1. SrGe5Br12 (C2/m): r2SCAN r2SCAN gap without the coupling 2.45 eV
2. tetragonal Cs2AgHCl6 (No. 136): r2SCAN r2SCAN gap without the coupling 1.14 eV
3. hexagonal MoTeSe (No. 187): r2SCAN r2SCAN gap without the coupling 0.52 eV
4. hexagonal WMoTe3Se (No. 187): r2SCAN r2SCAN gap without the coupling 0.18 eV
5. rhombohedral Rb3KTl4Cl8 (No. 166): r2SCAN r2SCAN gap without the coupling 4.01 eV
6. tetragonal PbGaF5 (No. 87): r2SCAN r2SCAN gap without the coupling 5.40 eV
7. orthorhombic K3AsSe4 (No. 62): r2SCAN r2SCAN gap without the coupling 1.62 eV
8. orthorhombic SrLaAgS3 (No. 62): r2SCAN r2SCAN gap without the coupling 1.95 eV